DFT results

With DFT-LDA, we obtain for KRb2Bi (space group F-43m) a unit cell volume of 627.6 Å³ and a number of atoms in the cell of 16.
Calculations on Hf2Al (space group P63/mmc) with DFT (PBEsol) yield a unit cell volume of 115.8 Å³ and a number of formula units Z of 2.
Calculations on Au2TeS (space group Cmc21) with DFT (PBEsol) (remark: doubtful) yield a unit cell volume of 374.8 Å³, a number of atoms in the cell of 16 and a volume per atom of 23.42 Å³.
With r2SCAN meta-GGA, we obtain for Hf3Ni7 (space group P-1) a unit cell volume (20 atoms) of 266.0 Å³.